With PET-OMat corrected by r²SCAN, by classical dynamics, we obtain for Sr₆Cr₂Ge₃WO₁₈ (P3̄m1) (element: O, temperature: 1200, vacancies: 2) a log₁₀ Dtr of O (or upper bound) at 1200 K for a vacancy fraction of 2% on its sublattice (classical MD, DFT-corrected potential) of -6.42 cm²/s, a base-10 logarithm of the oxygen ion conductivity (or its upper limit) at 1200 K with 2% vacancies on the oxygen sublattice from molecular dynamics using a DFT-corrected interatomic potential of -0.68 S/cm and an activation energy for O diffusion with 2% O vacancies from MD with a DFT-corrected potential of 0.54 eV.
With r²SCAN with HSE06 band edges, we obtain for an O interstitial (Oᵢ) in Ba₂Al₂O₅ (Imma) (remark: further charges may be stable; The perfect crystal gains by a distortion that a defect or a carrier set off in another calculation, so it is probably unstable at 0 K, and these numbers are for the undistorted form) a zero-phonon line for electron capture in charge state -1 of 2.62 eV, a dFC (electron capture, initial charge state -1) of 1.53 eV, a mean phonon energy Eph for capture of an electron by the -1 charge state of 55 meV, a lower limit of the Huang-Rhys parameter for electron capture at q = -1 of 27.7, a classical barrier for electron capture by multiphonon emission at a center of charge -1 of 0.19 eV and an emission peak energy for radiative electron capture in charge state -1 of 1.09 eV.
With DFT-r2SCAN, we obtain for GaSn₅ (Cmmm) an interband imaginary permittivity ε″ at 0.5 eV of 121, an interband imaginary permittivity ε″ at 0.75 eV of 55, an interband imaginary permittivity ε″ at 1 eV of 32, an interband imaginary permittivity ε″ at 1.25 eV of 25, an interband imaginary permittivity ε″ at 1.5 eV of 29 and an interband imaginary permittivity ε″ at 2 eV of 28.
With DFT-HSE06, we obtain for the Si-vacancy pair (Si_Hf–V_Hf) in hafnon (hafnium silicate) (remark: the host may rearrange around Si_Hf–v_Hf(+3); the host may rearrange around Si_Hf(+2); the host may rearrange around v_Hf(+2)) a pairing energy for EF at the VBM (energy released on pairing) of 1.32 eV.
With DFT-r2SCAN, we obtain for GdAuSe₂ (P4̄2₁m) a mean Bader atomic volume of gadolinium of 17.0 Å^3, a mean Bader atomic volume of gold of 25.3 Å^3 and a mean Bader atomic volume of selenium of 28.2 Å^3.
With DFT-r2SCAN, we obtain for the (001) surface of tetragonal zinc orthotitanate (half a plane of Zn termination above O) a surface energy of 1.07 J/m^2.
With DFT-r2SCAN, we obtain for Nb₄MoRu (P4/mmm) a compression modulus of 218 GPa.
With r²SCAN+rVV10, we obtain for amorphous Si72Mg28 oxynitride with 40% N (remark: a learned potential made the glass) a Cahill-Pohl minimum thermal conductivity at room temperature of 1.4 W m⁻¹ K⁻¹, a high-temperature amorphous limit of thermal conductivity (Cahill–Pohl) of 1.8 W m⁻¹ K⁻¹, a longitudinal wave velocity of 7.72 km s⁻¹ and a transverse elastic wave velocity of 4.41 km s⁻¹.